Calculated properties

When Cs3BrI2 (C2/m) is calculated with DFT-PBEsol, the cell volume V is 1044 Å³ and the number of formula units Z is 4.